Calculated properties

Formula & Symmetry & Case & Functional & Remark & Result \\
\hline
ZrNF & P2$_1$/c & - & hybrid DFT (HSE06) & - & magnetic moment 0.0 Bohr magnetons per atom \\
Se in place of As at the interface of Pd(001) on GaAs(001) & - & 1.56×10¹⁴ per cm² & hybrid DFT (HSE06) & a lone dopant may differ; an idealized interface; the same calculation in r2SCAN failed its lab check on Si and Ge & energy change on moving the impurity from the main interface site to the As site in the bulk of GaAs 1.13 eV; E(As site, 4th atomic layer of GaAs) − E(main interface site) 0.37 eV; solute energy relative to the main interface site (substituted for As, second atomic layer on the GaAs side) 0.00 eV \\
Sc$_2$Fe$_3$Ru & R$\bar{3}$m & - & DFT (r2SCAN) & - & width of the hyperbolic frequency range 0.00 eV; interband ε$_2$ averaged over 800–2500 nm 41 \\
P-6m2 WC(11-20) on Pbcn MgNb2O6(100) & - & - & r2SCAN+rVV10 & - & shortest film–substrate distance 2.09 angstrom; interface dipole potential step ΔV 2.38 eV \\
Pt$_2$AuIn & P4/mmm & - & DFT (PBEsol) & - & elastic Debye temperature θ$_D$ 256.1 K \\
In5As2Sb3 & R3m & -0.75% biaxial strain in the (11-20) plane & PET-OMAD-S (machine-learned potential) & - & lowest zone-center optical phonon frequency (negative if imaginary) 25.74 cm^-1 \\
Nb$_5$Mo$_4$Pd & P4/mmm & - & DFT (r2SCAN) & - & resistivity–mean free path product along the worst axis 14.7 ×10⁻¹⁶ Ω m² \\
RhIn3 & P42/mnm & (001) surface, ending in In over RhIn & DFT (r2SCAN) & - & E$_{vac}$ − E$_F$ 4.4 eV \\
YNiGa$_2$ & Cmcm & - & DFT (r2SCAN) & - & ħω_max 31 meV \\
Y$_2$BiWO$_8$ & Cmmm & - & DFT (r2SCAN) & - & V$_{zz}$ at the W nucleus 19.9 ×10²¹ V/m²; asymmetry parameter of the electric field gradient at W 0.42 \\
TiO$_2$ & P3$_1$21 & - & DFT (r2SCAN) & - & magnetic moment 0.0 Bohr magnetons per atom \\
Ba3SrIn & Pmma & - & DFT (r2SCAN) & - & V$_{zz}$ at the Sr nucleus -3.68 ×10²¹ V/m²; asymmetry parameter of the electric field gradient at Sr 0.54; magnitude of C$_Q$(Sr) 27.1 MHz; frequency of the uppermost Sr NQR line 4.41 MHz; V$_{zz}$ at the In nucleus 6.95 ×10²¹ V/m²; asymmetry parameter of the electric field gradient at In 0.79 \\
CaYAgSn & F$\bar{4}$3m & - & DFT (r2SCAN) & metallic, and in good metals electrons carry most of the heat & bulk/shear modulus ratio 1.85; longitudinal sound velocity 4.14 km s⁻¹; shear-wave speed c$_s$ 2.32 km s⁻¹; average elastic wave velocity v$_m$ 2.58 km s⁻¹; characteristic Debye temperature Θ 261 K; minimal lattice thermal conductivity (k$_{min}$) 0.56 W m⁻¹ K⁻¹ \\
Ba$_{17}$Ca$_{12}$ & I$\bar{4}$3m & - & DFT (r2SCAN) & - & enthalpy of formation 0.0 eV atom⁻¹ \\
CuCd$_2$GaTe$_4$ & I$\bar{4}$2m & - & r2SCAN+rVV10 & - & sum of the elastic compliance constants s$_{11}$ and s$_{12}$ at 0 K 19.0 1/TPa; elastic compliance S$_{13}$ at 0 K -11.6 1/TPa; elastic compliance S$_{33}$ at 0 K 29.1 1/TPa \\
interface between Y$_3$Si$_5$ and Si(110) & - & - & DFT (r2SCAN) & - & interface energy E$_{int}$ 0.94 J m-2 \\
RbNaTlSb & R3m & - & r2SCAN+rVV10 & - & DOS effective mass m$_d$* of the conduction band 1.2 mₑ; CB effective density of states at 300 K 3.3e+19 per cm³; ΔE to next CB 0.84 eV; valence-band hole effective mass 0.65 mₑ; DOS effective mass m*$_{DOS}$ (holes) 2.3 mₑ; effective density of states in the valence band at 300 K 8.5e+19 per cm³ \\
Pt$_2$ScO$_6$ & P$\bar{3}$1m & - & DFT (r2SCAN) & - & total DOS at the Fermi energy calculated with SOC 0.63 per eV per atom; E$_{coh}$ (SOC) 4.94 eV atom⁻¹ \\
YSi$_3$N$_5$ & P2$_1$2$_1$2$_1$ & missing N atom ($\mathrm{v_{N}}$), Wyckoff site 4a, (x, y, z) = (0.18, 0.7, 0.7), atomic chemical potentials minimizing the defect formation energy & r2SCAN with HSE06 band edges & further charges may be stable & formation energy (E$_F$ = E$_g$/2) 1.26 eV \\
Rb$_3$MoN$_3$ & Cmcm & - & hybrid DFT (HSE06) & - & calculated band gap 2.2 eV \\
Rb4CdCl6 & R-3c & - & r2SCAN+rVV10 & - & first-order pressure coefficient of the electronic gap 90.0 meV/GPa; calculated band gap volume deformation potential -1.77 eV; calculated rate of change of the minimum vertical gap with the natural logarithm of volume -1.78 eV; hydrostatic bulk modulus 19.7 GPa \\
Ga$_2$Al$_3$P$_3$As$_2$ & R3m & under biaxial strain of +1% in the (0001) plane, other dimensions fixed & HSEsol & - & calculated direct gap E$_g$,dir 2.022 eV \\
Mo$_2$Si$_4$O$_7$(PO$_4$)$_4$ & P$\bar{1}$ & - & r2SCAN+U & - & magnetic moment 0.0 Bohr magnetons per atom \\
MoCoGe & P63/mmc & at 6 GPa & SCAN & - & average DOS within approximately ±0.2 eV of the Fermi level 0.994 states/eV per atom \\